Calculated properties

[PET-MAD-S 1.6+D3(BJ) (machine-learned potential)] AsGa3PSb (space group Imm2): unit cell volume = 281.1 Å³, number of formula units Z = 2
[r2SCAN] tin niobium sulfide SnNbS2 (space group P-6m2): unit cell volume (Z = 1) = 84.44 Å³
[r2SCAN] ScPt6Cd (space group P4/mmm): unit cell volume (8 atoms) = 127.2 Å³
[BEEF-vdW] layered LiVO2 (space group R-3m): unit cell volume (hexagonal axes) = 107.6 Å³, number of formula units Z = 3
[HSE06] calcium aluminum oxide CaAl2O4 (space group P2_1/m): unit cell volume = 144.8 Å³, number of atoms in the cell = 14
[r2SCAN] yttrium hafnium vanadium oxide YHf2VO8 (space group I-42m): unit cell volume (Z = 2) = 277.7 Å³
[SOGGA] W-Pd-Pt compound W2PdPt5 (space group C222): unit cell volume (Z = 2) = 236.3 Å³
[PET-MAD-S 1.6 (machine-learned potential)] CaY8 (space group I4/mmm): unit cell volume (Z = 2) = 610.3 Å³
[r²SCAN+U] CaMn2(P2O7)2 (space group P1): unit cell volume = 271.9 Å³, number of atoms in the cell = 21
[r2SCAN] iron niobium selenide FeNb4Se8 (space group P6_3/mmc): unit cell volume = 542.1 Å³, number of formula units Z = 2
[PET-OMat-S (machine-learned potential)] Ni3Sn2Sb2 (space group C2/m): unit cell volume = 258.1 Å³, number of formula units Z = 2
[PBEsol] half-Heusler AuHoSn: unit cell volume = 296.7 Å³, number of atoms in the cell = 12